First-principles data

- HfTaVC2 in R3m: PET-OMAD-S (machine-learned potential) lowest optical phonon at the zone centre (negative if imaginary) 99.07 cm⁻¹
- CoNiSi2, (010)-oriented film, thickness ≈ 12 Å, indices referred to the ordered cell: DFT (PBEsol) density of states within about 0.2 eV of the Fermi level 0.492 states/eV per atom